{"compound": "GaIn2P3", "space_group": "P3m1, No. 156", "method": "GFN1-xTB (tight binding)", "unit cell volume (Z = 1) [Å³]": 149.2}
{"compound": "FeWV6", "space_group": "Amm2, No. 38", "method": "SevenNet-l3i5 (machine-learned potential)", "unit cell volume (16 atoms) [Å³]": 213.6, "volume per atom [Å³]": 13.35}
{"compound": "YAlN2", "space_group": "P-4m2", "method": "MACE-MPA-0+D3(BJ) (machine-learned potential)", "unit cell volume (4 atoms) [Å³]": 55.54, "volume per atom [Å³]": 13.89}
{"compound": "CuTiGe", "space_group": "Pnma, No. 62", "method": "DFT-r2SCAN", "unit cell volume (Z = 4) [Å³]": 172.4}
{"compound": "Al10Ni5Fe4", "space_group": "R-3m, No. 166", "method": "DFT-r2SCAN", "unit cell volume (hexagonal axes, 57 atoms) [Å³]": 692.0}
{"compound": "PtBiTe", "space_group": "P213, No. 198", "method": "r2SCAN+rVV10", "unit cell volume (Z = 4) [Å³]": 300.2, "volume per atom [Å³]": 25.02}
{"compound": "Sn4GeSe10", "space_group": "C2/m", "method": "rVV10", "unit cell volume [Å³]": 789.3, "number of atoms in the cell": 30}
{"compound": "Ca2O2BrCl", "space_group": "C2/m, No. 12", "method": "DFT (LDA)", "unit cell volume (24 atoms) [Å³]": 456.4}
{"compound": "Pt6TiMg", "space_group": "P4/mmm, No. 123", "method": "EAM (force field)", "unit cell volume [Å³]": 124.7, "number of atoms in the cell": 8}
{"compound": "Nb4CrN5", "space_group": "I4/m", "method": "MACE-MPA-0 (machine-learned potential)", "unit cell volume [Å³]": 213.3, "number of formula units Z": 2, "volume per atom [Å³]": 10.66}
{"compound": "CrSiTeO7", "space_group": "P21", "method": "r2SCAN+rVV10", "unit cell volume [Å³]": 239.4, "number of atoms in the cell": 20}
{"compound": "rubidium aluminate", "space_group": "Fd-3m, No. 227", "method": "DFT-PBEsol", "unit cell volume (32 atoms) [Å³]": 520.5}